Calculated properties

formula & space group & theory & remark & result \\
\hline
NiCu4 & R-3m & MACE-MPA-0 (machine-learned potential) & - & unit cell volume (hexagonal axes) 176.4 Å³; number of atoms in the cell 15 \\
Au2ScAsSe4 & I-4, tetragonal & r2SCAN & - & volume of the conventional unit cell (Z = 2) 433.0 Å³; volume per atom 27.06 Å³ \\
Bi2MgO5 & Pbca, orthorhombic & r2SCAN & - & cell volume V (64 atoms) 893.4 Å³; volume per atom 13.96 Å³ \\
AlB4N5 & Imm2, orthorhombic & OFR2 & - & cell volume V (20 atoms) 135.9 Å³ \\
Ba2AgLiTe2F2 & P-4m2, tetragonal & r2SCAN & - & volume of the unit cell 198.9 Å³; number of atoms in the cell 8 \\
TiCuAl2 & P4/mmm, tetragonal & LDA & - & volume of the conventional unit cell (Z = 1) 55.49 Å³ \\
RePtSb & F-43m & LDA & doubtful & unit cell volume (Z = 4) 231.1 Å³ \\
Mg3Zn5O8 & Pm, monoclinic & r2SCAN & - & unit cell volume 189.4 Å³; number of atoms in the cell 16 \\